compound, space group, functional, splitting of the top two valence bands [eV]
CaSb2Te4, "R-3m, no. 166", r2SCAN+rVV10, 0.70
AgGa5Te8, "P-42m, no. 111", r2SCAN+rVV10, 0.00
Rb2SnBr5Cl, "I4mm, no. 107", r2SCAN+rVV10, 0.02
C8H10N6O5, "P21, no. 4", r2SCAN+rVV10, 0.00
AgCuGa2Se4, I-4, r2SCAN meta-GGA, 0.08
devitrite (Na2Ca3Si6O16), -, r2SCAN meta-GGA, 0.02
KLi2BiCl6, "R-3, no. 148", r2SCAN+rVV10, 0.66
Ag2MoO2F4, "C2/m, no. 12", r2SCAN+rVV10, 0.52